| Formula | Symmetry | Functional | Result |
|---|---|---|---|
| rock-salt aluminium phosphide | Fm-3m | BLYP | unit-cell volume (Z = 4) 140.7 Å³; volume per atom 17.59 Å³ |
| NbSSe | P-3m1 | LDA | unit-cell volume 116.7 Å³; number of formula units Z 2; volume per atom 19.46 Å³ |